DFT results

[hybrid DFT (HSE06)] hexagonal CuSnBi (P63mc) (remark: doubtful: the cell's symmetry or starting geometry may have kept it from a lower structure): unit cell volume = 150.1 Å³, number of atoms in the cell = 6
[DFT (PBEsol)] LuBiO4 (P2/c): cell volume V (Z = 2) = 150.2 Å³
[hybrid DFT (HSE06)] monoclinic Ag4Au5Cu (P2/m): volume of the conventional unit cell (10 atoms) = 170.3 Å³, volume per atom = 17.03 Å³
[MACE-MPA-0 (machine-learned potential)] tetragonal LaCo2Ag (P4/mmm): volume of the unit cell (Z = 1) = 68.69 Å³
[DFT (PBEsol)] trigonal GaBN2 (P3m1): unit cell volume (12 atoms) = 102.7 Å³, volume per atom = 8.555 Å³
[DFT (PBEsol)] monoclinic Sc3TiN4 (P2/c): unit cell volume = 169.7 Å³, number of atoms in the cell = 16, volume per atom = 10.60 Å³
[DFT (PBEsol)] tetragonal KAgCdTe2 (I-4m2): unit cell volume (10 atoms) = 299.4 Å³
[DFT (PBEsol)] Be4IrAl (F-43m): unit cell volume = 225.0 Å³, number of formula units Z = 4
[r2SCAN+rVV10] triclinic C26H18Br4CuN4O2 (P-1): cell volume (Z = 1) = 621.5 Å³, volume per atom = 11.30 Å³
[DFT (r2SCAN)] trigonal MgPd2Al2 (P-3m1): unit cell volume = 83.35 Å³, number of formula units Z = 1
[DFT-LDA] orthorhombic CdPbSe2 (Pmc21): unit cell volume = 242.7 Å³, number of formula units Z = 2
[SCAN+rVV10] rhombohedral ZnLaAg2 (R-3m): conventional cell volume (hexagonal axes, 12 atoms) = 265.1 Å³
[DFT (PBE)] rhombohedral TaNb2WB4 (R3m): cell volume (hexagonal axes, Z = 3) = 286.1 Å³
[PET-OMat-S+D3(BJ) (machine-learned potential)] TiSn2S3Se3 (P3m1): unit-cell volume (Z = 1) = 204.6 Å³
[PET-OMat-S (machine-learned potential)] tetragonal CsMnSb (P4/nmm): volume of the conventional unit cell = 214.2 Å³, number of formula units Z = 2, volume per atom = 35.70 Å³
[TM] hexagonal AuIn (P63/mmc): unit cell volume (4 atoms) = 87.54 Å³, volume per atom = 21.89 Å³
[DFT (r2SCAN)] trigonal MgMnW3N5 (P3m1): volume of the conventional unit cell = 99.50 Å³, number of atoms in the cell = 10
[SevenNet-0 (machine-learned potential)] orthorhombic Cs2Ru4AsP3 (Amm2): unit cell volume = 473.5 Å³, number of atoms in the cell = 20
[RPBE] CdZnO2 (P-4m2): volume of the conventional unit cell (4 atoms) = 59.73 Å³, volume per atom = 14.93 Å³
[DFT (r2SCAN)] tetragonal FeAlSi (I4mm): cell volume V (Z = 2) = 72.42 Å³, volume per atom = 12.07 Å³
[vdW-DF3-opt2] cubic cuprous oxide (Fd-3m): cell volume (24 atoms) = 594.7 Å³, volume per atom = 24.78 Å³
[DFT (r2SCAN)] orthorhombic Co4AgCu (Amm2): unit cell volume = 145.2 Å³, number of atoms in the cell = 12
[HISS] monoclinic Cd2Sn2S3Se (Cm): unit cell volume = 404.4 Å³, number of formula units Z = 2
[revTPSS] tetragonal TaRuFe2 (P4/mmm): unit cell volume (4 atoms) = 51.94 Å³